Computed values

At the GAM level, GaNiMg2O6 [R3, #146] (under biaxial strain of +1% in the (0001) plane, other dimensions fixed) shows a magnetic moment of 0.1 Bohr magnetons per atom.
According to DFT (r2SCAN), ZnO [Pnma] has an avg. Bader vol. (Zn) of 10.7 Å³ and an avg. Bader vol. (O) of 13.4 Å³.
At the DFT (r2SCAN) level, AuNi2ZrHf [Cmmm, #65] shows a formation energy per atom of -0.6 eV atom⁻¹.
According to DFT (r2SCAN), YPd4Si2 [P42/mnm] has a real permittivity ε′ at 633 nm of -7.9 and an imaginary part of the dielectric function at 633 nm of 14.
At the r2SCAN+rVV10 level, W3Te2S4 [P3m1] shows a formation energy per atom of -0.6 eV atom⁻¹.
At the DFT (r2SCAN) level, RuBi2CaO8 [P2/m, #10] shows a shortest Ru–O distance of 1.95 angstrom, a shortest Bi–O distance of 2.13 angstrom and a shortest Ca–O distance of 2.23 angstrom.
At the r2SCAN+rVV10 level, NiCaSr [P21/m, #11] shows a formation energy per atom of 0.0 eV atom⁻¹.
At the DFT (r2SCAN) level, VNpCdO6 [C2/c, #15] shows a magnetic moment of 0.0 Bohr magnetons per atom.
At the PET-OMat-S (machine-learned potential) level, GaInLi2SSe3 [P1, #1] shows a lowest zone-centre optic mode frequency (negative when imaginary) of 71.07 cm-1.
At the DFT (r2SCAN) level, SnIn2Ti [P2/m, #10] shows a mean atomic volume of 23 Å^3/atom.
At the DFT (r2SCAN) level, Sc5SeS4 [R-3m] shows a n(Sc 3d) per atom summed over filled states of 2.0, a normalized first moment of the occupied Sc 3d projected density of states about E_F of -3.56 eV, a n(Se 4p) per atom summed over filled states of 4.8, a normalized first moment of the occupied Se 4p projected density of states about E_F of -5.04 eV, a n(S 3p) per atom summed over filled states of 4.8 and a normalized first moment of the occupied S 3p projected density of states about E_F of -5.72 eV.
At the r2SCAN with HSE06 band edges level, H_{i} in SnBe2GeAs4 [I-4, #82] (growth conditions giving the lowest defect formation energy) shows a formation energy E_f of the defect with charge +1 for a Fermi level at the top of the valence band of 1.35 eV, a formation energy E_f of the defect with charge 0 for a Fermi level at the top of the valence band of 2.61 eV and a formation energy E_f of the defect with charge -1 for a Fermi level at the top of the valence band of 3.04 eV.
According to DFT (r2SCAN), a Vac_{W}-H_{i} pair in 2H-tungsten disulfide has an E(0/-1) - E_VBM of 0.16 eV and an E(-1/-2) - E_VBM of 0.68 eV.
According to DFT (r2SCAN), MnMg3S4 [P2/c, #13] (600 K) has a phonon thermal conductivity (κ_ph) of 2.8 W/(m K), an isotopically pure κ_ph of 2.8 W/(m K), a lattice thermal conductivity κ_L for 100 nm grains of 2.2 W/(m K), a lattice contribution to the thermal diffusivity of 1.2 mm²/s, an isochoric volumetric heat capacity of 2.30 MJ/(m³ K) and a heat-capacity-weighted mean anharmonic linewidth relative to frequency (%) of 5.8.
According to r2SCAN shifted to the HSE06 gap, CsZrF5 [P4/mmm] has an ordinary-ray index of refraction at a wavelength of 589 nm of 1.45 and a RI at 589 nm (along c) of 1.41.
According to DFT (r2SCAN), SrMo2O4 [P21/m] has a formation energy per atom of -2.2 eV atom⁻¹.